First-principles data

r²SCAN run on PrNdPm2N4 (P2/m) finished: b-axis hole effective mass = 0.47 m_e, effective mass of holes in the [101] direction = 0.47 m_e, effective mass of holes in the [10−1] direction = 0.49 m_e
r²SCAN+rVV10 run on Ag2PbCdCl6 (R-3) finished: mh (∥ ab) = 3.8 m_e, hole mass parallel to the c-axis = 6.6 m_e
r²SCAN+rVV10 run on Cs4Th2(P2S6)3 (P-1) finished: b-axis hole effective mass = 1.2 m_e, mh* at 21° from [111] = 27 m_e
r²SCAN+rVV10 run on LaGaSe2 (Cm) finished: b-axis hole effective mass = 0.34 m_e, hole effective mass at 5 degrees from the crystallographic c direction = 0.39 m_e, hole effective mass mh* at 5° from the (100) normal = 0.53 m_e
r²SCAN run on Li5PS4F2 (Amm2) finished: b-axis hole effective mass = 0.70 m_e, hole mass parallel to the c-axis = 2.6 m_e, mh* along a = 2.6 m_e
r²SCAN run on Cs4AmO6 (R-3c) finished: mh (∥ ab) = 12 m_e, hole mass parallel to the c-axis = 1.2 m_e
r²SCAN+rVV10 run on C14H32MgN10O16 (P-1) finished: mh* along a = 18 m_e
r²SCAN run on AgMnSe2 (Pm) finished: mh* at 12° from [10−1] = 0.35 m_e, mh* at 2° from [101] = 0.66 m_e, b-axis hole effective mass = 0.81 m_e
r²SCAN+rVV10 run on KNaPuCl6 (P-31c) finished: mh (∥ ab) = 8.1 m_e, hole mass parallel to the c-axis = 18 m_e
r²SCAN+rVV10 run on Bi4SeS5 (C2/m) finished: b-axis hole effective mass = 0.62 m_e, mh at 18° to the (001) plane normal = 1.4 m_e, valence-band hole effective mass at an angle of 18° to a = 1.7 m_e
r²SCAN+U+rVV10 run on CsSn2VBr8 (P-1) finished: mh* at 3° from [1−1−1] = 1.5 m_e, mh* at 26° from [110] = 1.7 m_e, mh* at 12° from [01−1] = 5.7 m_e
r²SCAN+rVV10 run on K4PH (C2/c) finished: b-axis hole effective mass = 2.2 m_e, mh at 10° to the (001) plane normal = 5.0 m_e, valence-band hole effective mass at an angle of 10° to a = 9.5 m_e
r²SCAN+rVV10 run on C21H17AsO (P21) finished: hole effective mass at 3 degrees from the crystallographic c direction = 13 m_e, b-axis hole effective mass = 43 m_e, hole effective mass mh* at 3° from the (100) normal = 45 m_e
r²SCAN+U run on NaTl2WF6 (C2/m) finished: valence-band hole effective mass at an angle of 12° to a = 12 m_e, b-axis hole effective mass = 12 m_e, mh at 12° to the (001) plane normal = 12 m_e
r²SCAN run on Sr2CuF7 (C2/c) finished: hole effective mass at 11 degrees from the crystallographic c direction = 24 m_e, hole effective mass mh* at 11° from the (100) normal = 48 m_e
r²SCAN run on Na6ZnO4 (P63mc) finished: mh (∥ ab) = 11 m_e, hole mass parallel to the c-axis = 2.3 m_e